A magnesium atom occupying an arsenic lattice site (Mg_As) in triclinic As2Se3 (space group P-1) (site 2i at 0.06 0.13 0.16, in the growth that favours it most) was studied in r2SCAN+rVV10 with HSE06 band edges (remark: further charges may be stable), where its formation energy at the VBM for charge state +1 equals 1.21 eV and its formation energy at the VBM for charge state -1 equals 2.23 eV.

triclinic C16H10BrNO2 (space group P-1) was studied in r2SCAN+rVV10, where its electron effective mass at 2° from the b axis equals 2.0 mₑ and its electron effective mass along a direction 13° from [100] equals 33 mₑ.

gamma-GaSe (space group R3m) was studied in r2SCAN+rVV10, where its upper-bound estimate of the polarization reversal barrier Eb equals 310 meV/atom, its potential-well depth of the polar phase (upper limit) equals 4.1 meV/atom and its energy difference ΔE (non-polar reference minus polar structure) equals 4.1 meV/atom.

Within r2SCAN+rVV10, tetragonal Rb-Mg-Bi compound RbMgBi (space group P4/nmm) (elements: metals) is found to have a ΔE for the lowest-energy site swap of two unlike atoms of 3.23 eV.

PtO2(O2) (space group C2/m) was studied in r2SCAN+rVV10, where its number of 5d electrons per platinum atom in filled states equals 7.6, its normalized first moment of the occupied Pt 5d projected density of states about the VBM equals -3.71 eV, its number of 2p electrons per oxygen atom in filled states equals 4.3 and its normalized first moment of the occupied O 2p projected density of states about the VBM equals -4.56 eV.

rhombohedral YAl3O6 (yttrium aluminum oxide) (space group R-3) was studied in GGA-PBEsol, where its E_f equals -3.06 eV per atom.

ScPdCu2Ni2 (space group Imm2) was studied in HSEsol, where its volume per atom equals 12.7 Å³ per atom.

orthorhombic CsPbBr3 (space group Pnma) (+1.6% uniaxial strain along [001], other dimensions held) was studied in GGA-PBEsol, where its E(ε) − E(0) equals 0.648 meV/atom and its longitudinal stress in uniaxial tension (+) or compression (−) equals 0.343 GPa.